Computed values

According to DFT (r2SCAN), CaAu2S2 (I41/amd, No. 141) has a ΔHf of -0.97 eV atom⁻¹.

According to DFT (r2SCAN), zinc cadmium selenocyanate (I-4, No. 82) has a ΔHf of 0.11 eV atom⁻¹.